crystal, symmetry, case, functional, remark, result
wurtzite gallium(III) nitride, P63mc, Al_{Ga}–Mn_{Ga} center, HSE06, -, (+1/+2) thermodynamic transition level above the valence band edge 0.36 eV; (+1/+2) thermodynamic transition level below the conduction band edge 2.83 eV; (0/+1) thermodynamic transition level above the valence band edge 0.86 eV; (0/+1) thermodynamic transition level below the conduction band edge 2.34 eV; (-1/0) thermodynamic transition level above the valence band edge 1.60 eV; (-1/0) thermodynamic transition level below the conduction band edge 1.60 eV
monoclinic MnVS4, C2/m, -, r²SCAN+rVV10, -, total magnetic moment per atom 0.67 μB/atom
trigonal W3MoSe4S4, P3m1, -, r²SCAN+rVV10 and r²SCAN, -, frequency of the strongest Raman-active phonon 346 cm⁻¹; percentage of the total Raman spectral area in the strongest line 30; absolute Raman scattering efficiency of the strongest line 1400 ×10⁻⁹ per cm per sr; Raman efficiency summed over all modes 4900 ×10⁻⁹ per cm per sr; mean ε∞ 11.56
βII-lithium zinc orthosilicate, -, -, r2SCAN, -, theoretical smallest valence-to-conduction band separation at the same k-point 4.66 eV
Tl2O, R-3m, -, HSE06, -, theoretical monolayer energy gap 1.38 eV
tetragonal Pd7Ge2Te, I4/mmm, -, r2SCAN, -, Drude plasma frequency 4.82 eV; rms band velocity at the Fermi level 6.91 ×10⁵ m/s; ρλ 15.2 ×10⁻¹⁶ Ω m²; lowest Drude plasma frequency 3.93 eV; maximum plasma energy ħω_p 5.21 eV; ρ0λ along the best axis 13.2 ×10⁻¹⁶ Ω m²
cubic Co5Ni3, Pn-3m, "u: 6.6, double counting: fixed, bands: pbesol, kelvin: 600", PBEsol+DMFT at 600 K with U = 6.6 eV and a fixed double counting, -, magnetic-ion contribution to the states at the poorer edge of the DMFT gap (0 if there is no gap or a wide band sets it) 0.00 %
tetragonal Be2TeS, I-42d, vanadium-for-Be substitution, r²SCAN with HSE06 band edges, further charges may be stable, unpaired electron number in the q = +1 state 2; unpaired electron number in the q = 0 state 3; unpaired electron number in the q = -1 state 4
orthorhombic CrFe2Rh5, Pbam, -, r2SCAN, -, cell volume per atom 13.4 A^3/atom
La3PTe2, C2/c, -, r²SCAN+rVV10, -, Drude plasma frequency 3.38 eV; rms band velocity at the Fermi level 5.48 ×10⁵ m/s; ρλ 24.6 ×10⁻¹⁶ Ω m²; lowest Drude plasma frequency 2.94 eV; maximum plasma energy ħω_p 3.69 eV; ρ0λ along the best axis 21.2 ×10⁻¹⁶ Ω m²
Sc6ReO12, R-3, -, r2SCAN, -, theoretical band-gap energy 0.57 eV
rhombohedral InGa4P2As3, R3m, +1.2% biaxial strain parallel to (0001), r2SCAN, -, theoretical smallest valence-to-conduction band gap at the same k-point 0.926 eV
NbNi2Ga, Fm-3m, on the lattice of VNi2Ga, N12, -, lowest q = 0 optical phonon frequency ν_opt (minus sign if imaginary) 182.8 cm⁻¹
θ-aluminium oxide, -, "interstitial S (S_{i}) diffusion, q = 0", r2SCAN, -, [0 1 0] migration barrier 0.08 eV; upper-bound migration barrier for 2D percolation within the (2 0 -1) plane 2.51 eV; three-dimensional diffusion barrier (upper limit) 3.01 eV
monoclinic La2BeSiN, P21/m, -, r2SCAN, -, theoretical band-gap energy 0.00 eV
WC-type chromium monocarbide, -, -, r2SCAN, "metallic, and in good metals electrons carry most of the heat", Pugh's ratio B/G 1.41; longitudinal wave velocity 10.4 km/s; sound velocity vT (shear mode) 6.28 km/s; average speed of sound 6.94 km/s; θD 1026 K; theoretical minimum κL 3.1 W/(m K)